When holes in the valence band of BiAlTeO₆ in P3̄1c, no. 163 is calculated with r2SCAN+SOC, the largest ratio of power factor to scattering time at 600 K is 35 ×10¹⁰ W/(m K² s) and the largest ratio of power factor to scattering time at 900 K is 53 ×10¹⁰ W/(m K² s).

We ran DFT-PBEsol on GeSnS₄ in I4̄, no. 82 and found that its E_form is -0.34 eV per atom.

When C₈H₁₂O₈Si in P4̄2₁c, no. 114 is calculated with r2SCAN+rVV10, the E_form is -0.80 eV per atom.

When CoNi2Mn in R-3m is calculated with DFT-PBEsol, the min. optical phonon freq. at Γ (imag. as negative) is 117.2 cm^-1.

We ran r2SCAN shifted to the HSE06 gap on Y₅BiP₆ in C2/m, no. 12 and found that its theoretical absorption onset relative to the band gap is 1.08 eV, its photon energy at which the direct absorption coefficient reaches 10 μm⁻¹ is 1.64 eV, its direct absorption coefficient at 589 nm is 21 per μm and its maximum theoretical PV efficiency for a 0.5-micrometer-thick absorber (direct absorption only) is 1.7 %.

We ran DFT-r2SCAN on dihafnium nitride in P3̄m1, no. 164 and found that its DOS(EF) is 0.71 per eV per atom.

When SnSiCo6Ge4 in P6/mmm is calculated with PBEsol+DMFT, the largest paramagnetic-state d-shell local moment at long times is 0.090 μ_B, the max. instantaneous d moment is 1.375 μ_B and the quasiparticle mass renormalization is 1.260.

When La₂AlSn₂ in Immm, no. 71 is calculated with DFT-r2SCAN, the average interband ε₂ between 800 and 2500 nm is 25.

When Cd₂Sn₃O₈ in C2/m, no. 12 is calculated with DFT-r2SCAN, the avg. Bader charge (Cd) is 1.37 e, the avg. Bader charge (Sn) is 2.52 e and the avg. Bader charge (O) is -1.29 e.

When Ga2Ge3Bi5 in Pm is calculated with r2SCAN+rVV10, the ρ_calc is 8.09 g/cm³, the decomposition energy (negative if stable) is 52 meV atom⁻¹ and the N(EF) is 0.20 per eV per atom.

When Sn at the Zr position in Zr₂S in P6₃/mmc, no. 194 (substituted fraction x = 1/16) is calculated with DFT-r2SCAN, the unit cell dimension a is 3.434 angstrom, the lattice parameter c is 12.04 angstrom, the mean dopant-site bond length (CN = 3) is 2.920 angstrom and the relative change in mean atomic volume is 0.280 %.

When NaZnP in P4/nmm, no. 129 is calculated with DFT-r2SCAN, the Na RMS displacement per axis at 298 K is 0.131 angstrom, the Zn RMS displacement per axis at 298 K is 0.104 angstrom and the P RMS displacement per axis at 298 K is 0.093 angstrom.